DFT results

SevenNet-l3i5 (machine-learned potential) gives Co₂Ni₂PtSi₃ (space group Pm) (remark: doubtful: it relaxed to a cell whose proportions differ from the given one's by over 8%) a volume of the conventional unit cell of 102.0 Å³, a number of formula units Z of 1 and a volume per atom of 12.75 Å³.

SCAN+rVV10 predicts that CaGa₄Ti₂ (space group I4/mmm) has a volume of the conventional unit cell of 245.8 Å³, a number of formula units Z of 2 and a volume per atom of 17.55 Å³.

GGA-PBE predicts that InNi₂Se₃ (space group R-3m) has a volume of the conventional unit cell (hexagonal axes) of 767.2 Å³, a number of atoms in the cell of 36 and a volume per atom of 21.31 Å³.

r2SCAN+U predicts that CeCl₈Cu₂Na (space group P-1) has a volume of the conventional unit cell of 319.0 Å³ and a number of atoms in the cell of 12.

r2SCAN+SOC gives PSr (space group C2/m) a volume of the conventional unit cell of 502.0 Å³, a number of formula units Z of 8 and a volume per atom of 31.38 Å³.

r2SCAN+D4 gives 2H-tungsten telluride (space group P6₃/mmc) a volume of the conventional unit cell of 155.4 Å³ and a number of atoms in the cell of 6.

BEEF-vdW predicts that Ga₂PSb (space group R3m) has a volume of the conventional unit cell (hexagonal axes) of 307.9 Å³ and a number of formula units Z of 3.

r2SCAN+rVV10 gives ClO₂SbZn (space group Cmcm) a volume of the conventional unit cell of 423.6 Å³, a number of formula units Z of 4 and a volume per atom of 21.18 Å³.

GGA-PBEsol gives Ag₂HfIr (space group P4/mmm) a volume of the conventional unit cell of 67.02 Å³, a number of formula units Z of 1 and a volume per atom of 16.75 Å³.

HSE predicts that MgRb₂Se₄Si (space group I-42m) has a volume of the conventional unit cell of 468.2 Å³ and a number of atoms in the cell of 16.

r2SCAN+U gives Cr₄O₉P₂ (space group P2₁/c) a volume of the conventional unit cell (Z = 4) of 694.2 Å³.

r²SCAN predicts that Ba₂O₆PbZr (space group C2/m) has a volume of the conventional unit cell (Z = 2) of 305.2 Å³ and a volume per atom of 15.26 Å³.

PET-OMAD-S (machine-learned potential) gives Ca2Zn2Sb2O (space group P63/mmc) a volume of the conventional unit cell of 305.1 Å³ and a number of formula units Z of 2.

r2SCAN+rVV10 gives Y5Sn2Bi2 (space group Cmce) a volume of the conventional unit cell of 1044 Å³, a number of atoms in the cell of 36 and a volume per atom of 29.01 Å³.

r²SCAN predicts that Cr₄GeSe₈ (space group F-43m) has a volume of the conventional unit cell of 1155 Å³ and a number of formula units Z of 4.

r2SCAN+U+rVV10 gives Fe2Cr3O12 (space group Pbcn) a volume of the conventional unit cell (68 atoms) of 968.3 Å³.

r²SCAN gives Ni₃Sb₄Zr₃ (space group I-43d) a volume of the conventional unit cell of 751.6 Å³ and a number of atoms in the cell of 40.

GGA-PBEsol predicts that CuMgTe₂ (space group P3m1) has a volume of the conventional unit cell of 341.4 Å³ and a number of atoms in the cell of 12.

GGA-PBEsol predicts that lithium ditungstate (space group P-1) has a volume of the conventional unit cell (Z = 2) of 271.7 Å³.

GGA-PBEsol predicts that SrHfO3 (space group Cmcm) has a volume of the conventional unit cell of 537.7 Å³ and a number of atoms in the cell of 40.

HSE predicts that Hg₄Mg₂S₅Se (space group Cm) has a volume of the conventional unit cell of 608.8 Å³ and a number of atoms in the cell of 24.

r2SCAN+U gives CrO₄W (space group Cmmm) a volume of the conventional unit cell (Z = 2) of 128.3 Å³ and a volume per atom of 10.69 Å³.

DFT-LDA gives IrPtSi₂ (space group P2₁/m) a volume of the conventional unit cell (8 atoms) of 114.8 Å³.

vdW-DF-cx predicts that dipotassium disilicate (space group Cc) has a volume of the conventional unit cell (108 atoms) of 1649 Å³.